We ran r²SCAN+D3(BJ) on monoclinic HfIn2N2 (Pm, no. 6) and found that its cell volume V is 157.1 Å³, its number of formula units Z is 2 and its volume per atom is 15.71 Å³.
When ZnSe (P3m1) is calculated with PET-OMAD-S (machine-learned potential), the conventional cell volume (Z = 8) is 358.0 Å³.
We ran GGA-PBEsol on tetragonal SrTiN2 (P4/nmm, no. 129) and found that its unit-cell volume (8 atoms) is 113.6 Å³.
We ran r²SCAN+SOC on orthorhombic Ti2HfSn (Cmcm, no. 63) and found that its cell volume V is 304.3 Å³ and its number of atoms in the cell is 16.
We ran BLYP on rhombohedral Bi7Sb (R3m, no. 160) (remark: doubtful: it relaxed to a cell whose proportions differ from the given one's by over 8%) and found that its volume of the unit cell (hexagonal axes, 24 atoms) is 1013 Å³ and its volume per atom is 42.23 Å³.
We ran GGA-PBEsol on zinc blende SiGe and found that its unit cell volume is 171.9 Å³, its number of formula units Z is 4 and its volume per atom is 21.49 Å³.
When monoclinic La6SbPO6 (Cm, no. 8) is calculated with HSE06, the conventional cell volume is 597.0 Å³, the number of atoms in the cell is 28 and the volume per atom is 21.32 Å³.
When hexagonal GdPd2Si3 (P6/mmm, no. 191) is calculated with GGA-PBEsol, the volume of the unit cell is 96.87 Å³ and the number of formula units Z is 1.
We ran HSE06 on Sn2SiGeO8 (Pmma) and found that its cell volume is 245.2 Å³ and its number of formula units Z is 2.
We ran PET-OMAD-S (machine-learned potential) on tetragonal Ag2InVO5 (P4mm, no. 99) and found that its volume of the unit cell (Z = 1) is 117.5 Å³.
We ran r²SCAN on Ca2Au2Al (C2/c) and found that its volume of the conventional unit cell (20 atoms) is 467.0 Å³ and its volume per atom is 23.35 Å³.
When tetragonal La2Mn2O3Te2 (I4/mmm, no. 139) is calculated with HSE06, the cell volume V (18 atoms) is 362.4 Å³ and the volume per atom is 20.13 Å³.
When rhombohedral Tl3InO6 (R-3, no. 148) is calculated with r²SCAN, the unit-cell volume (hexagonal axes, Z = 6) is 867.0 Å³.
When TiNb2O4 (P-1) is calculated with r²SCAN+U, the cell volume V is 343.6 Å³ and the number of formula units Z is 4.
When tetragonal TiTa3 (P4/mmm, no. 123) is calculated with GGA-PBEsol, the cell volume is 69.23 Å³ and the number of formula units Z is 1.
We ran HSE06 on tetragonal Zn2SnSiP4 (I-4, no. 82) and found that its unit cell volume (16 atoms) is 334.1 Å³.
When cubic Ti3Sn (Pm-3m, no. 221) is calculated with PET-OMat-S (machine-learned potential), the unit cell volume is 71.94 Å³ and the number of formula units Z is 1.
When W is calculated with BLYP, the volume of the unit cell is 33.40 Å³, the number of atoms in the cell is 2 and the volume per atom is 16.70 Å³.
When monoclinic CaCoF5 (C2/m, no. 12) is calculated with HSE06, the unit cell volume is 205.6 Å³ and the number of formula units Z is 2.
We ran r²SCAN+D4 on orthorhombic YbBr2 (Pnnm, no. 58) and found that its cell volume (Z = 2) is 186.5 Å³.
We ran GGA-PBEsol on InSb and found that its unit cell volume is 277.5 Å³ and its number of formula units Z is 4.
When tetragonal La3BiO4I4 (P4mm, no. 99) is calculated with r²SCAN, the unit cell volume is 326.0 Å³ and the number of atoms in the cell is 12.
When rhombohedral Ca4P2Se (R-3m, no. 166) is calculated with r²SCAN, the unit-cell volume (hexagonal axes, 21 atoms) is 576.7 Å³.
When monoclinic ordered Hf0.5Ti0.5S2 (P21/m, no. 11) is calculated with MACE-MPA-0 (machine-learned potential), the cell volume (12 atoms) is 229.6 Å³.